First-principles data

1. BaSr3Ti4O12 (P4/mmm), Ti vacancy (VTi), Wyckoff site 2h, x = 0.5, y = 0.5, z = 0.13, growth conditions giving the lowest defect formation energy: r2SCAN with HSE06 band edges (remark: By its imaginary polar vibration the perfect crystal would distort at 0 K, and these numbers are for the undistorted form) E_form (EF at midgap) 2.95 eV
2. Sr2YAlTe5 (Cmc21), Mg-for-Y substitution (MgY), at the chemical potential limit most favorable to the defect: r2SCAN+rVV10 with HSE06 band edges (remark: further charges may be stable) E_form (EF at midgap) 0.33 eV
3. Ba3ThSe5S2 (Imm2), N-for-S substitution (NS), at the chemical potential limit most favorable to the defect: r2SCAN+rVV10 with HSE06 band edges E_form (EF at midgap) 3.06 eV
4. ScTiSbO6 (P-31c), N on O's site, in the growth that favours it most: r2SCAN with HSE06 band edges (remark: further charges may be stable) E_form (EF at midgap) 3.63 eV
5. chalcopyrite InGaP2 (I-42d), Mg on In's site, in the growth that favours it most: r2SCAN with HSE06 band edges E_form (EF at midgap) 0.26 eV
6. CaZrSi2O7 (C2), Li on Ca's site, in the growth that favours it most: r2SCAN with HSE06 band edges (remark: further charges may be stable) E_form (EF at midgap) 0.07 eV
7. GeSi3 (P-4m2), Ga on Ge's site, in the growth that favours it most: r2SCAN with HSE06 band edges E_form (EF at midgap) 0.43 eV
8. Bi4SnTe7 (P-3m1), Bi vacancy, site 2d at 1/3 2/3 0.16, in the growth that favours it most: r2SCAN+rVV10 with HSE06 band edges E_form (EF at midgap) 0.28 eV